* monoclinic MnIrGe2 (P21): r2SCAN meta-GGA modulus of the Mn atomic spin moment with SO coupling 3.06 μB
* rhombohedral KIn2PuCl6 (R3): r2SCAN+rVV10 modulus of the Pu atomic spin moment with SO coupling 4.53 μB
* tetragonal PaRhIn5 (P4/mmm): r2SCAN meta-GGA modulus of the Pa atomic spin moment with SO coupling 0.84 μB
* monoclinic CrMo2Te2Se4 (Pc): r2SCAN+rVV10 modulus of the Cr atomic spin moment with SO coupling 2.84 μB
* orthorhombic KAuAmSe3 (Cmcm): r2SCAN+rVV10 modulus of the Au atomic spin moment with SO coupling 0.15 μB, modulus of the Am atomic spin moment with SO coupling 5.56 μB, modulus of the Se atomic spin moment with SO coupling 0.18 μB
* cubic Rb2AcOsO6 (Fm-3m): r2SCAN meta-GGA modulus of the Os atomic spin moment with SO coupling 0.36 μB, spin contribution to the total magnetic moment with SOC 0.83 μB per formula unit
* Mn2Pd3Pt3 (Pmmm): r2SCAN meta-GGA modulus of the Mn atomic spin moment with SO coupling 4.10 μB
* triclinic NaPuAs2O7 (P1): r2SCAN+U modulus of the Pu atomic spin moment with SO coupling 2.39 μB
* cubic HfNiRhGa (F-43m): r2SCAN meta-GGA modulus of the Ni atomic spin moment with SO coupling 0.39 μB
* Rb3LaNp2O9 (P-3m1): r2SCAN meta-GGA modulus of the Np atomic spin moment with SO coupling 0.97 μB
* trigonal Ba2CuPtO6 (P-3m1): r2SCAN+U modulus of the Cu atomic spin moment with SO coupling 0.84 μB, spin contribution to the total magnetic moment with SOC 1.65 μB per formula unit
* Fr2KMoF6 (Fm-3m): r2SCAN+U modulus of the Mo atomic spin moment with SO coupling 1.75 μB, spin contribution to the total magnetic moment with SOC 3.00 μB per formula unit
* monoclinic LiIn2NpBr6 (P21/c): r2SCAN+U modulus of the Np atomic spin moment with SO coupling 3.65 μB, spin contribution to the total magnetic moment with SOC 3.88 μB per formula unit
* orthorhombic SrGdAuSe3 (Cmcm): r2SCAN+rVV10 modulus of the Gd atomic spin moment with SO coupling 6.96 μB
* monoclinic RbMnICl2 (P21/m): r2SCAN+U+rVV10 modulus of the Mn atomic spin moment with SO coupling 4.32 μB
* monoclinic Na2Ca2ReO6 (C2/m): r2SCAN meta-GGA modulus of the Re atomic spin moment with SO coupling 0.42 μB